Compound  Symmetry  Theory  Result
CaMgHfGe2  Cmmm  DFT-PBEsol  cell volume (Z = 4) 403.7 Å³
BiRhNi  Pnma  DFT-r2SCAN  cell volume 197.9 Å³; number of atoms in the cell 12; volume per atom 16.49 Å³